DFT results

orthorhombic WMo3N4 (Cmce)
functional: AM05
remark: doubtful: the cells may differ in a second way, such as a distortion that only some of them made, so their differences needn't come from the stated change
unit cell volume: 314.7 Å³
number of formula units Z: 4
volume per atom: 9.835 Å³

CoPt5 (P4/mmm)
functional: r²SCAN+rVV10
unit cell volume (6 atoms): 86.98 Å³

Nb3Si2 (P4/mbm)
functional: r2SCAN
unit cell volume: 158.7 Å³
number of formula units Z: 2

rhombohedral KLi2InF6 (R-3)
functional: r2SCAN
unit cell volume (hexagonal axes): 445.2 Å³
number of atoms in the cell: 30
volume per atom: 14.84 Å³

LiTaOsSi (F-43m)
functional: MS0
unit cell volume (16 atoms): 217.1 Å³

orthorhombic Lu2S2Te (Immm)
functional: LDA
unit cell volume (10 atoms): 262.3 Å³
volume per atom: 26.23 Å³

orthorhombic In2Ge2Ga2TeSe5 (Amm2)
functional: PBEsol
unit cell volume: 553.5 Å³
number of atoms in the cell: 24
volume per atom: 23.06 Å³

Ag2MgSnSe2Te2 (C2)
functional: HSE06
unit cell volume (Z = 2): 488.0 Å³
volume per atom: 30.50 Å³

orthorhombic LaLuSc2O6 (Pmn21)
functional: r2SCAN
unit cell volume (Z = 2): 252.8 Å³

triclinic Ag2TlGaSSe3 (P1)
functional: r²SCAN+D3(BJ)-ATM+SOC
unit cell volume: 204.4 Å³
number of formula units Z: 1

trigonal TaWN2 (P3m1)
functional: PBEsol
unit cell volume: 97.58 Å³
number of atoms in the cell: 8

rhombohedral Pd2In (R3m)
functional: BEEF-vdW
unit cell volume (hexagonal axes): 163.9 Å³
number of atoms in the cell: 9

trigonal TaWSe4 (P-3m1)
functional: r²SCAN+D3(BJ)
unit cell volume: 256.3 Å³
number of atoms in the cell: 12

monoclinic NaSr3Fe8As8 (C2/m)
functional: r2SCAN
unit cell volume: 791.6 Å³
number of atoms in the cell: 40

trigonal La2YScO6 (P3m1)
functional: SevenNet-l3i5 (machine-learned potential)
unit cell volume: 147.5 Å³
number of formula units Z: 1

Ir6Pt2B8I (C2/m)
functional: r2SCAN
unit cell volume (68 atoms): 1059 Å³

orthorhombic CsCu2I3 (Cmcm)
functional: r²SCAN+D3
unit cell volume: 820.8 Å³
number of atoms in the cell: 24
volume per atom: 34.20 Å³

cubic triiron aluminide (Fe3Al) (Fm-3m)
functional: PBE
unit cell volume: 190.9 Å³
number of formula units Z: 4

rhombohedral Ti4Au4C3 (R-3m)
functional: r2SCAN
unit cell volume (hexagonal axes): 900.2 Å³
number of atoms in the cell: 66
volume per atom: 13.64 Å³

hexagonal Ti4CuGaC2 (P-6m2)
functional: r2SCAN
unit cell volume: 106.1 Å³
number of atoms in the cell: 8

trigonal iridium ditelluride
functional: MACE-MPA-0 (machine-learned potential)
unit cell volume: 76.30 Å³
number of atoms in the cell: 3

rhombohedral Sn6PbSi3 (R3m)
functional: r2SCAN
unit cell volume (hexagonal axes): 929.7 Å³
number of atoms in the cell: 30

tetragonal SMoO6 (P4/mmm)
functional: MACE-MPA-0 (machine-learned potential)
unit cell volume (Z = 1): 94.86 Å³
volume per atom: 11.86 Å³

ScNbSi (P4/nmm)
functional: PET-OMat-S (machine-learned potential)
unit cell volume: 111.7 Å³
number of formula units Z: 2